Calculated properties

Task: estimate the DFT-r2SCAN result for monoclinic Cd2MgHg2ZnS6 (Cm) (-3% biaxial strain in the (001) plane).
Answer: strain energy per atom 10.67 meV per atom and mean in-plane stress σ_∥ (positive = tensile) -2.408 GPa

Task: estimate the DFT-PBEsol result for trigonal ordered Cd0.125Hg0.375Zn0.5Se (P3m1) (+0.8% biaxial strain in the (10-10) plane).
Answer: strain energy per atom 0.836 meV per atom and mean in-plane stress σ_∥ (positive = tensile) 0.664 GPa

Q: What does r²SCAN+D3(BJ) give for monoclinic ZrSe3 (P2_1/m) (+1% uniaxial strain along [010])?
A: The strain energy per atom is 0.915 meV per atom and the σ_uniaxial (tensile > 0) is 1.215 GPa.

Q: What does PET-OMat-S (machine-learned potential) give for MnCo2Sn (Fm-3m) (+1% uniaxial strain along [110])?
A: The strain energy per atom is 0.892 meV per atom and the σ_uniaxial (tensile > 0) is 2.144 GPa.

Q: What does PET-OMat-S (machine-learned potential) give for orthorhombic ordered Ti0.75Hf0.25C (Cmmm) (-1% biaxial strain in the (001) plane)?
A: The strain energy per atom is 3.368 meV per atom and the mean in-plane stress σ_∥ (positive = tensile) is -5.070 GPa.

Q: What does PET-OMat-S (machine-learned potential) give for La2Fe2O3S2 (I4/mmm) (-2.4% uniaxial strain along [110])?
A: The strain energy per atom is 4.721 meV per atom and the σ_uniaxial (tensile > 0) is -3.702 GPa.

Task: estimate the PET-OMat-S (machine-learned potential) result for Nb2CoIrNi8 (P-4m2) (+1.6% uniaxial strain along [100]).
Answer: strain energy per atom 2.698 meV per atom and σ_uniaxial (tensile > 0) 4.355 GPa

Task: estimate the r²SCAN+D3(BJ) result for C7H9NO2S (P1) (+1.5% biaxial strain in the (100) plane, other dimensions held).
Answer: strain energy per atom 0.387 meV per atom and mean in-plane stress σ_∥ (positive = tensile) 0.410 GPa

Q: What does DFT-PBEsol give for orthorhombic La3TaS7 (Cmcm) (+1% biaxial strain in the (001) plane)?
A: The strain energy per atom is 1.791 meV per atom and the mean in-plane stress σ_∥ (positive = tensile) is 1.435 GPa.

Task: estimate the DFT-PBEsol result for zinc-blende AlAs (F-43m) (+1.5% biaxial strain in the (110) plane).
Answer: strain energy per atom 4.638 meV per atom and mean in-plane stress σ_∥ (positive = tensile) 2.162 GPa

Q: What does GFN1-xTB (tight binding) give for tetragonal ordered Ta0.1Nb0.9 (P4/mmm) (+2% biaxial strain in the (001) plane)?
A: The strain energy per atom is 7.355 meV per atom and the mean in-plane stress σ_∥ (positive = tensile) is 2.793 GPa.

Q: What does MACE-MPA-0 (machine-learned potential) give for trigonal ordered Cd0.75Zn0.25S0.25Se0.75 (P3m1) (+1.5% uniaxial strain along [1-100])?
A: The strain energy per atom is 0.683 meV per atom and the σ_uniaxial (tensile > 0) is 0.530 GPa.

Task: estimate the DFT-PBEsol result for Ga2Al4P3Sb3 (P-4m2) (-3.6% biaxial strain in the (001) plane).
Answer: strain energy per atom 22.21 meV per atom and mean in-plane stress σ_∥ (positive = tensile) -4.195 GPa

Q: What does PET-OMat-S (machine-learned potential) give for rhombohedral Sc4AuAg2Cd (R-3m) (+3% uniaxial strain along [0001], other dimensions held)?
A: The strain energy per atom is 7.565 meV per atom and the σ_uniaxial (tensile > 0) is 3.748 GPa.

Task: estimate the DFT (LDA) result for stannite Cu2ZnGeSe4 (I-42m) (-2% biaxial strain in the (001) plane).
Answer: strain energy per atom 4.710 meV per atom and mean in-plane stress σ_∥ (positive = tensile) -1.791 GPa

Q: What does CHGNet 0.3.0 (machine-learned potential) give for tetragonal FeCo2Sb (I4/mmm) (-1.5% biaxial strain in the (001) plane)?
A: The strain energy per atom is 0.838 meV per atom and the mean in-plane stress σ_∥ (positive = tensile) is -0.399 GPa.

Q: What does SevenNet-l3i5 (machine-learned potential) give for monoclinic CoNi5 (P2/m) (+0.5% biaxial strain in the (100) plane)?
A: The strain energy per atom is 0.649 meV per atom and the mean in-plane stress σ_∥ (positive = tensile) is 1.920 GPa.

Task: estimate the r²SCAN+SOC result for rhombohedral AuSiAs (R3m) (+1.5% uniaxial strain along [11-20]).
Answer: strain energy per atom 1.567 meV per atom and σ_uniaxial (tensile > 0) 1.466 GPa

Task: estimate the MACE-MPA-0 (machine-learned potential) result for tetragonal CaZrIr2 (P4/mmm) (-4.5% biaxial strain in the (001) plane, other dimensions held).
Answer: strain energy per atom 77.38 meV per atom and mean in-plane stress σ_∥ (positive = tensile) -15.59 GPa

Task: estimate the PET-MAD-S 1.6 (machine-learned potential) result for Ag4SnSiS6 (Cm) (+1.5% shear strain between [100] and [010]).
Answer: strain energy per atom 0.165 meV per atom and shear stress τ 0.154 GPa

Task: estimate the DFT-r2SCAN result for monoclinic AuInGeSe2S2 (C2) (+1.6% uniaxial strain along [100], other dimensions held).
Answer: strain energy per atom 1.788 meV per atom and σ_uniaxial (tensile > 0) 1.544 GPa

Q: What does DFT (LDA) give for tetragonal YScInN3 (I4mm) (-0.8% biaxial strain in the (001) plane)?
A: The strain energy per atom is 1.731 meV per atom and the mean in-plane stress σ_∥ (positive = tensile) is -2.804 GPa.

Task: estimate the DFT-PBEsol result for CdTe (-0.5% uniaxial strain along [111]).
Answer: strain energy per atom 0.143 meV per atom and σ_uniaxial (tensile > 0) -0.253 GPa

Task: estimate the MACE-MPA-0 (machine-learned potential) result for tetragonal Sr4In3AuN4 (I4mm) (+0.75% biaxial strain in the (001) plane).
Answer: strain energy per atom 0.742 meV per atom and mean in-plane stress σ_∥ (positive = tensile) 0.752 GPa

Task: estimate the PET-MAD-S 1.6 (machine-learned potential) result for orthorhombic HfZr2Co3Zn3In3 (Imm2) (+0.5% biaxial strain in the (001) plane).
Answer: strain energy per atom 0.362 meV per atom and mean in-plane stress σ_∥ (positive = tensile) 0.726 GPa

Q: What does TPSS give for tetragonal Mg2AgAlSe4 (I-42m) (+2.4% biaxial strain in the (001) plane)?
A: The strain energy per atom is 3.859 meV per atom and the mean in-plane stress σ_∥ (positive = tensile) is 0.976 GPa.

Task: estimate the DFT (LDA) result for InSb (+1.5% biaxial strain in the (111) plane).
Answer: strain energy per atom 4.233 meV per atom and mean in-plane stress σ_∥ (positive = tensile) 1.345 GPa

Task: estimate the MACE-MPA-0 (machine-learned potential) result for orthorhombic Cs2Pd2PtSe4 (Fmmm) (+0.75% biaxial strain in the (010) plane).
Answer: strain energy per atom 0.251 meV per atom and mean in-plane stress σ_∥ (positive = tensile) 0.175 GPa

Task: estimate the DFT-PBEsol result for zircon-type ScPO4 (I4_1/amd) (+0.8% uniaxial strain along [100]).
Answer: strain energy per atom 0.401 meV per atom and σ_uniaxial (tensile > 0) 1.949 GPa

Q: What does rev-vdW-DF2 give for Hf2Sn3S2Se8 (P3m1) (+1.5% biaxial strain in the (0001) plane)?
A: The strain energy per atom is 4.261 meV per atom and the mean in-plane stress σ_∥ (positive = tensile) is 1.806 GPa.

Task: estimate the PET-OMAD-S (machine-learned potential) result for orthorhombic MgSiN2 (Pna21) (-0.8% biaxial strain in the (001) plane).
Answer: strain energy per atom 1.648 meV per atom and mean in-plane stress σ_∥ (positive = tensile) -3.157 GPa

Task: estimate the CHGNet 0.3.0+D3(BJ) (machine-learned potential) result for monoclinic ZnN6 (P2_1/c) (+1.5% biaxial strain in the (100) plane).
Answer: strain energy per atom 2.143 meV per atom and mean in-plane stress σ_∥ (positive = tensile) 0.319 GPa